{"compound": "monoclinic Cl2FMo", "space_group": "C2/m", "method": "r2SCAN+rVV10", "density [g/cm³]": 3.81, "energy above competing phases [meV/atom]": -15, "cohesive energy [eV/atom]": 4.10}